First-principles data

Q: What does DFT (r2SCAN) give for Ba2BiIr3O12 [No. 12]?
A: The conventional cell volume is 505.1 Å³ and the number of formula units Z is 2.

Task: estimate the PW91 result for Ga2PSb [Pmc21].
Answer: conventional cell volume (8 atoms) 201.7 Å³

Task: estimate the DFT (r2SCAN) result for Na3OI [No. 194].
Answer: conventional cell volume 252.1 Å³ and number of atoms in the cell 10

Q: What does r²SCAN+U give for Pu2BrCl4 [No. 166]?
A: The conventional cell volume (hexagonal axes) is 623.5 Å³ and the number of atoms in the cell is 21.

Q: What does DFT (PBEsol) give for Sn2Si [No. 156]?
A: The conventional cell volume (6 atoms) is 176.4 Å³.

Q: What does r²SCAN+rVV10 give for AuInS2 [No. 72]?
A: The conventional cell volume is 380.8 Å³ and the number of formula units Z is 4.

Q: What does DFT (r2SCAN) give for Al4SeS5 [No. 1]?
A: The conventional cell volume is 226.3 Å³ and the number of formula units Z is 1.

Task: estimate the DFT (PBEsol) result for InMn2Rh3 [No. 123].
Answer: conventional cell volume 85.81 Å³ and number of atoms in the cell 6

Task: estimate the PET-OMAD-S (machine-learned potential) result for LuGaAlN3 [No. 44].
Answer: conventional cell volume 123.8 Å³ and number of formula units Z 2

Task: estimate the DFT (PBEsol) result for lithium tetraselenophosphate [No. 121].
Answer: conventional cell volume (Z = 2) 359.6 Å³

Task: estimate the MACE-MPA-0 (machine-learned potential) result for PtCo2NiGe4 [No. 6].
Answer: conventional cell volume 113.6 Å³ and number of atoms in the cell 8

Task: estimate the DFT (r2SCAN) result for BaAg2Sn3 [No. 191].
Answer: conventional cell volume (Z = 1) 162.1 Å³

Task: estimate the rev-vdW-DF2 result for ScBN2 [No. 25].
Answer: conventional cell volume (Z = 4) 175.1 Å³

Task: estimate the DFT (r2SCAN) result for Hg2TiTeS [No. 164].
Answer: conventional cell volume 524.4 Å³ and number of formula units Z 4

Task: estimate the DFT-LDA result for K2ZrTaS6 [No. 225].
Answer: conventional cell volume 919.7 Å³ and number of formula units Z 4

Q: What does DFT (PBEsol) give for Cr2Mn4Al3 [No. 164]?
A: The conventional cell volume is 103.4 Å³ and the number of formula units Z is 1.

Q: What does TM give for ordered Cs3TeSe0.5S0.5 [No. 143]?
A: The conventional cell volume (10 atoms) is 459.1 Å³.

Q: What does rev-vdW-DF2 give for tetradymite (Bi2Te2S)?
A: The conventional cell volume (hexagonal axes, Z = 3) is 477.4 Å³.

Task: estimate the DFT (PBE) result for ordered Sc0.25Al0.25Ga0.5N [No. 6].
Answer: conventional cell volume 97.28 Å³, number of atoms in the cell 8 and volume per atom 12.16 Å³

Q: What does PET-MAD-S 1.6 (machine-learned potential) give for IrPt8 [I4/mmm]?
A: The conventional cell volume is 274.2 Å³, the number of formula units Z is 2 and the volume per atom is 15.24 Å³.

Task: estimate the DFT (r2SCAN) result for TaNb3B4 [Pm-3m].
Answer: conventional cell volume (8 atoms) 97.48 Å³

Task: estimate the MACE-MPA-0 (machine-learned potential) result for Cu [Fm-3m].
Answer: conventional cell volume (4 atoms) 48.22 Å³ and volume per atom 12.06 Å³

Q: What does DFT (r2SCAN) give for AgTe2 [No. 12]?
A: The conventional cell volume (6 atoms) is 167.9 Å³.

Task: estimate the DFT (PBEsol) result for Cs2PuO2Cl4 [C2/m].
Answer: conventional cell volume 509.7 Å³ and number of formula units Z 2